compound; symmetry; theory; result
F3Ni; No. 227; r2SCAN+U; "conventional cell volume 961.3 Å³; number of atoms in the cell 64; volume per atom 15.02 Å³"
AlO3Sc; No. 12; PET-OMAD-S (machine-learned potential); unit cell volume (Z = 4) 206.7 Å³
BaO9Sr2Ti3; No. 164; DFT-PBEsol; "unit-cell volume (Z = 1) 181.0 Å³; volume per atom 12.07 Å³"
NaSbTe4Tl2; No. 121; r2SCAN+rVV10; unit cell volume (16 atoms) 536.3 Å³
AuPSn3; No. 11; r2SCAN+rVV10; "cell volume 249.7 Å³; number of atoms in the cell 10"
AlAs2Ga5P4; No. 8; DFT-PBEsol; "unit cell volume (Z = 2) 502.9 Å³; volume per atom 20.96 Å³"
CrMoSi4; No. 123; DFT-r2SCAN; "unit cell volume 75.18 Å³; number of atoms in the cell 6; volume per atom 12.53 Å³"
K2NiP2; No. 63; DFT-r2SCAN; unit cell volume (Z = 4) 460.8 Å³